First-principles data

Pd3SrS4 [Pm-3n] was studied in r2SCAN, where its energy above the convex hull equals 44 meV per atom, its cohesive energy (E_coh) equals 4.16 eV atom⁻¹, its D(E_F) equals 0.06 per eV per atom, its bare electronic specific heat coefficient γ equals 1.04 mJ/(mol K²) and its density equals 5.79 g/cm3.
Cu3Pd2 [P4/mmm] was studied in r2SCAN, where its energy above the convex hull equals 8 meV per atom, its cohesive energy (E_coh) equals 4.09 eV atom⁻¹, its D(E_F) equals 0.28 per eV per atom, its bare electronic specific heat coefficient γ equals 3.30 mJ/(mol K²) and its density equals 10.41 g/cm3.
Y2Ni4PdGa3 [P-4m2] was studied in r2SCAN, where its energy above the convex hull equals 79 meV per atom, its cohesive energy (E_coh) equals 4.51 eV atom⁻¹, its D(E_F) equals 0.48 per eV per atom, its bare electronic specific heat coefficient γ equals 11.3 mJ/(mol K²) and its density equals 7.59 g/cm3.
Within r2SCAN, Eu5O10Se2I3 [C2/m] is found to have an energy above the convex hull of 0.0 meV per atom, a cohesive energy (E_coh) of 4.64 eV atom⁻¹, a D(E_F) of 0.55 per eV per atom, a bare electronic specific heat coefficient γ of 25.8 mJ/(mol K²), a density of 6.28 g/cm3 and a formation energy per atom including spin-orbit coupling of -2.248 eV atom⁻¹.